[r²SCAN] ZrTi₂Te (Cmcm, #63): absolute value of eQV_zz/h at the titanium nucleus = 11.5 MHz, highest pure quadrupole resonance frequency of titanium = 2.41 MHz, Vzz(Te) = -2.98 ×10²¹ V/m², (Vxx − Vyy)/Vzz at the Te site = 0.39
[r2SCAN+U] Gd7Ti8O26 (P1): average electron effective mass = 21.00 m0
[r2SCAN with spin–orbit coupling] Cu₂HgSnTe₂S₂ (C2, #5), free carriers (electrons) (remark: The undoped crystal's own electrons and holes change the coefficient by 10 μV/K or more up to 10¹⁸ per cm³ at 300 K, up to 10¹⁹ at 600 K and up to 10²⁰ at 900 K, and the second set's often at heavier doping and lower temperature too. Those values hang on the gap, and on giving electrons and holes the same relaxation time. r2SCAN usually makes a gap too narrow. HSE06 gives these bands a gap of 0.51 eV): Seebeck coefficient at 900 K and a carrier concentration of 1e+18 cm⁻³ = -91 μV/K, Seebeck coefficient at 900 K and a carrier concentration of 1e+19 cm⁻³ = -111 μV/K, Seebeck coefficient at 900 K and a carrier concentration of 1e+20 cm⁻³ = -136 μV/K
[r²SCAN] PtAgB (R-3m): elastic constant C11 = 167 GPa, elastic constant C12 = 68.6 GPa, elastic constant C13 = 115 GPa, elastic constant C33 = 224 GPa, elastic constant C44 = 52.3 GPa, elastic constant C14 = 25.7 GPa